DFT results

crystal  space group  system  method  result
K2PbBe2F8  R-3m  holes  HSE06 + SOC  peak τ-scaled power factor σS²/τ at 300 K 19 ×10¹⁰ W/(m K² s); peak τ-scaled power factor σS²/τ at 600 K 24 ×10¹⁰ W/(m K² s); peak τ-scaled power factor σS²/τ at 900 K 25 ×10¹⁰ W/(m K² s)
K2LiGaF6  Fm-3m  -  PBEsol  minimum optical phonon frequency ω_min at the Γ point (imaginary modes negative) 90.16 cm-1; orientation-averaged phonon thermal conductivity at 300 K 1.973 W/m-K; mean phonon thermal conductivity κ_ph at 300 K, excluding phonon-isotope scattering 1.976 W/m-K
Hf4Ru7Si6  Im-3m  -  r2SCAN  CIELAB lightness 80; CIELAB a* -6; CIE 1976 b* coordinate 1; chroma in the CIE L*a*b* colour space 6
CaZn2(AsO4)2  P-1  -  r2SCAN  E_form -1.87 eV/atom
Ge5S6  F-43m  -  HSE06  theoretical smallest valence-to-conduction band separation at the same k-point 2.48 eV; theoretical E_g^SOC 2.45 eV; density 3.06 g/cc; signed distance to the hull of all other phases (positive above) 28 meV atom⁻¹
Tl3InAt4  I4/mmm  -  r2SCAN shifted to the HSE06 gap + SOC  static index of refraction (electronic only) 3.02; electronic dielectric constant 9.11; RI at 589 nm 3.79; long-wavelength birefringence 0.009; optical birefringence at 589 nm 0.013; direct optical absorption onset E_onset at 1 μm⁻¹ 1.14 eV
Mg2RuO4  P4122  double counting: following, bands: r2scan, kelvin: 600  r2SCAN+DMFT at 600 K  magnetic-ion contribution to the states at the poorer edge of the DMFT gap (0 if there is no gap or a wide band sets it) 76 %
C10H11ClCuN4O  P-1  -  r2SCAN+rVV10  magnetic moment 0.00 μB/atom